Simulation summary

HSE06 with spin–orbit coupling predicts that mobile electrons in Ga2Ag2SeS3 (space group No. 5) has a Seebeck coefficient at 300 K (doping 1e+18 per cm³) of -272 μV/K, a Seebeck coefficient at 300 K (doping 1e+19 per cm³) of -106 μV/K and a Seebeck coefficient at 300 K (doping 1e+20 per cm³) of -28 μV/K.
r2SCAN with spin–orbit coupling gives mobile electrons in stannite SnCdCu2S4 (remark: The undoped crystal's own electrons and holes change the coefficient by 10 μV/K or more up to 10¹⁸ per cm³ at 600 K and up to 10¹⁹ at 900 K, and the second set's often at heavier doping and lower temperature too. Those values hang on the gap, and on giving electrons and holes the same relaxation time. r2SCAN usually makes a gap too narrow. HSE06 gives these bands a gap of 1.07 eV) a Seebeck coefficient at 300 K (doping 1e+18 per cm³) of -192 μV/K, a Seebeck coefficient at 300 K (doping 1e+19 per cm³) of -70 μV/K and a Seebeck coefficient at 300 K (doping 1e+20 per cm³) of -27 μV/K.
HSE06 with spin–orbit coupling predicts that mobile electrons in LiN3·H2O (space group No. 193) has a Seebeck coefficient at 300 K (doping 1e+18 per cm³) of -546 μV/K, a Seebeck coefficient at 300 K (doping 1e+19 per cm³) of -350 μV/K, a Seebeck coefficient at 300 K (doping 1e+20 per cm³) of -170 μV/K and a Seebeck coefficient at 300 K (doping 1e+21 per cm³) of -51 μV/K.
r2SCAN with spin–orbit coupling gives electrons in Ag2PdO2 (space group Immm) (remark: The undoped crystal's own electrons and holes change the coefficient by 10 μV/K or more up to 10¹⁸ per cm³ at 300 K, up to 10¹⁹ at 600 K and up to 10²⁰ at 900 K, and the second set's often at heavier doping and lower temperature too. Those values hang on the gap, and on giving electrons and holes the same relaxation time. r2SCAN usually makes a gap too narrow. HSE06 gives these bands a gap of 1.10 eV) a Seebeck coefficient at 300 K (doping 1e+18 per cm³) of -398 μV/K, a Seebeck coefficient at 300 K (doping 1e+19 per cm³) of -285 μV/K, a Seebeck coefficient at 300 K (doping 1e+20 per cm³) of -132 μV/K and a Seebeck coefficient at 300 K (doping 1e+21 per cm³) of -36 μV/K.
r2SCAN with spin–orbit coupling gives hole transport in strontium phosphide SrP3 (space group No. 12) (remark: The undoped crystal's own electrons and holes change the coefficient by 10 μV/K or more up to 10¹⁸ per cm³ at 600 K and up to 10¹⁹ at 900 K, and the second set's often at heavier doping and lower temperature too. Those values, of which some even have their sign reversed, hang on the gap, and on giving electrons and holes the same relaxation time. r2SCAN usually makes a gap too narrow. HSE06 gives these bands a gap of 0.96 eV) a Seebeck coefficient at 300 K (doping 1e+18 per cm³) of 569 μV/K, a Seebeck coefficient at 300 K (doping 1e+19 per cm³) of 372 μV/K, a Seebeck coefficient at 300 K (doping 1e+20 per cm³) of 180 μV/K and a Seebeck coefficient at 300 K (doping 1e+21 per cm³) of 31 μV/K.
r2SCAN with spin–orbit coupling gives mobile electrons in zinc phosphide ZnP4 (space group No. 92) (remark: The undoped crystal's own electrons and holes change the coefficient by 10 μV/K or more up to 10¹⁸ per cm³ at 900 K, and the second set's often at heavier doping and lower temperature too. Those values hang on the gap, and on giving electrons and holes the same relaxation time. r2SCAN usually makes a gap too narrow. HSE06 gives these bands a gap of 1.55 eV) a Seebeck coefficient at 300 K (doping 1e+18 per cm³) of -617 μV/K, a Seebeck coefficient at 300 K (doping 1e+19 per cm³) of -419 μV/K, a Seebeck coefficient at 300 K (doping 1e+20 per cm³) of -229 μV/K and a Seebeck coefficient at 300 K (doping 1e+21 per cm³) of -82 μV/K.
r2SCAN with spin–orbit coupling gives electrons in matlockite-type SrBrF (space group P4/nmm) a Seebeck coefficient at 300 K (doping 1e+18 per cm³) of -418 μV/K, a Seebeck coefficient at 300 K (doping 1e+19 per cm³) of -226 μV/K and a Seebeck coefficient at 300 K (doping 1e+20 per cm³) of -81 μV/K.
r2SCAN with spin–orbit coupling gives hole transport in strontium calcium telluride SrCaTe2 (space group No. 166) a Seebeck coefficient at 300 K (doping 1e+18 per cm³) of 455 μV/K, a Seebeck coefficient at 300 K (doping 1e+19 per cm³) of 262 μV/K, a Seebeck coefficient at 300 K (doping 1e+20 per cm³) of 99 μV/K and a Seebeck coefficient at 300 K (doping 1e+21 per cm³) of 27 μV/K.
r2SCAN with spin–orbit coupling gives mobile electrons in bismuth selenide BiSe2 (space group No. 12) (remark: The undoped crystal's own electrons and holes change the coefficient by 10 μV/K or more up to 10¹⁹ per cm³ at 600 K and up to 10¹⁹ at 900 K, and the second set's often at heavier doping and lower temperature too. Those values hang on the gap, and on giving electrons and holes the same relaxation time. r2SCAN usually makes a gap too narrow. HSE06 gives these bands a gap of 0.45 eV) a Seebeck coefficient at 300 K (doping 1e+18 per cm³) of -326 μV/K, a Seebeck coefficient at 300 K (doping 1e+19 per cm³) of -144 μV/K and a Seebeck coefficient at 300 K (doping 1e+20 per cm³) of -46 μV/K.
HSE06 with spin–orbit coupling gives hole transport in TlTi2C MAX phase a Seebeck coefficient at 300 K (doping 1e+18 per cm³) of 9 μV/K, a Seebeck coefficient at 300 K (doping 1e+19 per cm³) of 9 μV/K, a Seebeck coefficient at 300 K (doping 1e+20 per cm³) of 9 μV/K and a Seebeck coefficient at 300 K (doping 1e+21 per cm³) of 9 μV/K.
HSE06 with spin–orbit coupling gives mobile electrons in SnCsPS4 (space group No. 62) a Seebeck coefficient at 300 K (doping 1e+18 per cm³) of -625 μV/K, a Seebeck coefficient at 300 K (doping 1e+19 per cm³) of -427 μV/K, a Seebeck coefficient at 300 K (doping 1e+20 per cm³) of -230 μV/K and a Seebeck coefficient at 300 K (doping 1e+21 per cm³) of -43 μV/K.
r2SCAN with spin–orbit coupling predicts that hole transport in orthorhombic PrBO3 has a Seebeck coefficient at 300 K (doping 1e+18 per cm³) of 639 μV/K, a Seebeck coefficient at 300 K (doping 1e+19 per cm³) of 441 μV/K, a Seebeck coefficient at 300 K (doping 1e+20 per cm³) of 246 μV/K and a Seebeck coefficient at 300 K (doping 1e+21 per cm³) of 85 μV/K.
HSE06 with spin–orbit coupling gives hole transport in magnesium gallium sulfide Mg2Ga2S5 (space group No. 164) a Seebeck coefficient at 300 K (doping 1e+18 per cm³) of 614 μV/K, a Seebeck coefficient at 300 K (doping 1e+19 per cm³) of 418 μV/K, a Seebeck coefficient at 300 K (doping 1e+20 per cm³) of 239 μV/K and a Seebeck coefficient at 300 K (doping 1e+21 per cm³) of 65 μV/K.
r2SCAN with spin–orbit coupling gives hole transport in zinc palladium fluoride ZnPdF6 (space group No. 148) a Seebeck coefficient at 300 K (doping 1e+18 per cm³) of 755 μV/K, a Seebeck coefficient at 300 K (doping 1e+19 per cm³) of 557 μV/K, a Seebeck coefficient at 300 K (doping 1e+20 per cm³) of 360 μV/K and a Seebeck coefficient at 300 K (doping 1e+21 per cm³) of 171 μV/K.
r2SCAN with spin–orbit coupling gives mobile electrons in yttrium niobium oxide Y3NbO7 (space group No. 2) a Seebeck coefficient at 300 K (doping 1e+18 per cm³) of -648 μV/K, a Seebeck coefficient at 300 K (doping 1e+19 per cm³) of -449 μV/K, a Seebeck coefficient at 300 K (doping 1e+20 per cm³) of -252 μV/K and a Seebeck coefficient at 300 K (doping 1e+21 per cm³) of -78 μV/K.
r2SCAN with spin–orbit coupling gives hole transport in skippenite (Bi2TeSe2) (space group No. 166) (remark: The undoped crystal's own electrons and holes change the coefficient by 10 μV/K or more up to 10¹⁹ per cm³ at 300 K, up to 10²⁰ at 600 K and up to 10²⁰ at 900 K, and the second set's often at heavier doping and lower temperature too. Those values, of which some even have their sign reversed, hang on the gap, and on giving electrons and holes the same relaxation time. r2SCAN usually makes a gap too narrow. HSE06 gives these bands a gap of 0.19 eV) a Seebeck coefficient at 300 K (doping 1e+18 per cm³) of 75 μV/K, a Seebeck coefficient at 300 K (doping 1e+19 per cm³) of 302 μV/K, a Seebeck coefficient at 300 K (doping 1e+20 per cm³) of 148 μV/K and a Seebeck coefficient at 300 K (doping 1e+21 per cm³) of 53 μV/K.
r2SCAN with spin–orbit coupling predicts that hole transport in Hf2TeS6 (space group No. 12) (remark: The undoped crystal's own electrons and holes change the coefficient by 10 μV/K or more up to 10¹⁸ per cm³ at 900 K, and the second set's often at heavier doping and lower temperature too. Those values hang on the gap, and on giving electrons and holes the same relaxation time. r2SCAN usually makes a gap too narrow. HSE06 gives these bands a gap of 1.75 eV) has a Seebeck coefficient at 300 K (doping 1e+18 per cm³) of 614 μV/K, a Seebeck coefficient at 300 K (doping 1e+19 per cm³) of 416 μV/K, a Seebeck coefficient at 300 K (doping 1e+20 per cm³) of 227 μV/K and a Seebeck coefficient at 300 K (doping 1e+21 per cm³) of 64 μV/K.
HSE06 with spin–orbit coupling predicts that hole transport in magnesium mercury selenide Mg3HgSe4 (space group No. 215) has a Seebeck coefficient at 300 K (doping 1e+18 per cm³) of 572 μV/K, a Seebeck coefficient at 300 K (doping 1e+19 per cm³) of 375 μV/K, a Seebeck coefficient at 300 K (doping 1e+20 per cm³) of 189 μV/K and a Seebeck coefficient at 300 K (doping 1e+21 per cm³) of 68 μV/K.
r2SCAN with spin–orbit coupling gives hole transport in rubidium calcium bromide RbCaBr3 (space group No. 62) a Seebeck coefficient at 300 K (doping 1e+18 per cm³) of 643 μV/K, a Seebeck coefficient at 300 K (doping 1e+19 per cm³) of 446 μV/K, a Seebeck coefficient at 300 K (doping 1e+20 per cm³) of 255 μV/K and a Seebeck coefficient at 300 K (doping 1e+21 per cm³) of 102 μV/K.
HSE06 with spin–orbit coupling predicts that hole transport in Ge3Se2S (space group No. 12) has a Seebeck coefficient at 300 K (doping 1e+18 per cm³) of 232 μV/K, a Seebeck coefficient at 300 K (doping 1e+19 per cm³) of 95 μV/K and a Seebeck coefficient at 300 K (doping 1e+20 per cm³) of 38 μV/K.
HSE06 with spin–orbit coupling predicts that mobile electrons in Zn2Si2AsP3 (space group No. 5) has a Seebeck coefficient at 300 K (doping 1e+18 per cm³) of -463 μV/K, a Seebeck coefficient at 300 K (doping 1e+19 per cm³) of -273 μV/K, a Seebeck coefficient at 300 K (doping 1e+20 per cm³) of -117 μV/K and a Seebeck coefficient at 300 K (doping 1e+21 per cm³) of -33 μV/K.
HSE06 with spin–orbit coupling predicts that mobile electrons in CdCl2-type CdBr2 has a Seebeck coefficient at 300 K (doping 1e+18 per cm³) of -330 μV/K, a Seebeck coefficient at 300 K (doping 1e+19 per cm³) of -149 μV/K and a Seebeck coefficient at 300 K (doping 1e+20 per cm³) of -40 μV/K.
HSE06 with spin–orbit coupling predicts that mobile electrons in Bi2Ge2S5 (space group No. 164) has a Seebeck coefficient at 300 K (doping 1e+18 per cm³) of -373 μV/K, a Seebeck coefficient at 300 K (doping 1e+19 per cm³) of -191 μV/K and a Seebeck coefficient at 300 K (doping 1e+20 per cm³) of -79 μV/K.
r2SCAN with spin–orbit coupling gives holes in La6WO12 (space group R-3) (remark: The holes are so heavy that they may hop rather than move in bands, which the calculation assumes) a Seebeck coefficient at 300 K (doping 1e+18 per cm³) of 790 μV/K, a Seebeck coefficient at 300 K (doping 1e+19 per cm³) of 592 μV/K, a Seebeck coefficient at 300 K (doping 1e+20 per cm³) of 394 μV/K and a Seebeck coefficient at 300 K (doping 1e+21 per cm³) of 197 μV/K.
r2SCAN with spin–orbit coupling gives mobile electrons in SnHgCu2Te2S2 (space group No. 5) (remark: The undoped crystal's own electrons and holes change the coefficient by 10 μV/K or more up to 10¹⁸ per cm³ at 300 K, up to 10¹⁹ at 600 K and up to 10²⁰ at 900 K, and the second set's often at heavier doping and lower temperature too. Those values hang on the gap, and on giving electrons and holes the same relaxation time. r2SCAN usually makes a gap too narrow. HSE06 gives these bands a gap of 0.51 eV) a Seebeck coefficient at 300 K (doping 1e+18 per cm³) of -110 μV/K, a Seebeck coefficient at 300 K (doping 1e+19 per cm³) of -109 μV/K and a Seebeck coefficient at 300 K (doping 1e+20 per cm³) of -54 μV/K.
HSE06 with spin–orbit coupling predicts that holes in Sr2MgCrN4 (space group Pmmn) has a Seebeck coefficient at 300 K (doping 1e+18 per cm³) of 639 μV/K, a Seebeck coefficient at 300 K (doping 1e+19 per cm³) of 442 μV/K, a Seebeck coefficient at 300 K (doping 1e+20 per cm³) of 255 μV/K and a Seebeck coefficient at 300 K (doping 1e+21 per cm³) of 99 μV/K.
HSE06 with spin–orbit coupling gives hole transport in double perovskite MoMgBa2O6 a Seebeck coefficient at 300 K (doping 1e+18 per cm³) of 750 μV/K, a Seebeck coefficient at 300 K (doping 1e+19 per cm³) of 552 μV/K, a Seebeck coefficient at 300 K (doping 1e+20 per cm³) of 355 μV/K and a Seebeck coefficient at 300 K (doping 1e+21 per cm³) of 169 μV/K.
r2SCAN with spin–orbit coupling gives mobile electrons in strontium cadmium germanide SrCdGe (space group No. 62) (remark: The undoped crystal's own electrons and holes change the coefficient by 10 μV/K or more up to 10²⁰ per cm³ at 300 K, up to 10²⁰ at 600 K and up to 10²¹ at 900 K, and the second set's often at heavier doping and lower temperature too. Those values hang on the overlap, and on giving electrons and holes the same relaxation time. r2SCAN can close a real gap. HSE06 gives these bands no gap) a Seebeck coefficient at 300 K (doping 1e+18 per cm³) of -24 μV/K, a Seebeck coefficient at 300 K (doping 1e+19 per cm³) of -25 μV/K, a Seebeck coefficient at 300 K (doping 1e+20 per cm³) of -35 μV/K and a Seebeck coefficient at 300 K (doping 1e+21 per cm³) of -41 μV/K.
r2SCAN with spin–orbit coupling gives holes in Li5ReN4 (space group Pmmn) a Seebeck coefficient at 300 K (doping 1e+18 per cm³) of 674 μV/K, a Seebeck coefficient at 300 K (doping 1e+19 per cm³) of 477 μV/K, a Seebeck coefficient at 300 K (doping 1e+20 per cm³) of 291 μV/K and a Seebeck coefficient at 300 K (doping 1e+21 per cm³) of 134 μV/K.
r2SCAN with spin–orbit coupling predicts that mobile electrons in AuAgBaSiTe4 (space group No. 5) (remark: The undoped crystal's own electrons and holes change the coefficient by 10 μV/K or more up to 10¹⁸ per cm³ at 300 K, up to 10¹⁹ at 600 K and up to 10²⁰ at 900 K, and the second set's often at heavier doping and lower temperature too. Those values, of which some even have their sign reversed, hang on the gap, and on giving electrons and holes the same relaxation time. r2SCAN usually makes a gap too narrow. HSE06 gives these bands a gap of 0.44 eV) has a Seebeck coefficient at 300 K (doping 1e+18 per cm³) of -408 μV/K, a Seebeck coefficient at 300 K (doping 1e+19 per cm³) of -241 μV/K and a Seebeck coefficient at 300 K (doping 1e+20 per cm³) of -86 μV/K.
HSE predicts that electrons in CsDyS2 (space group R-3m) has a Seebeck coefficient at 300 K (doping 1e+18 per cm³) of -509 μV/K, a Seebeck coefficient at 300 K (doping 1e+19 per cm³) of -313 μV/K, a Seebeck coefficient at 300 K (doping 1e+20 per cm³) of -135 μV/K and a Seebeck coefficient at 300 K (doping 1e+21 per cm³) of -35 μV/K.
r2SCAN with spin–orbit coupling predicts that mobile electrons in strontium calcium titanium oxide SrCa3Ti4O12 (space group No. 6) has a Seebeck coefficient at 300 K (doping 1e+18 per cm³) of -608 μV/K, a Seebeck coefficient at 300 K (doping 1e+19 per cm³) of -412 μV/K, a Seebeck coefficient at 300 K (doping 1e+20 per cm³) of -229 μV/K and a Seebeck coefficient at 300 K (doping 1e+21 per cm³) of -88 μV/K.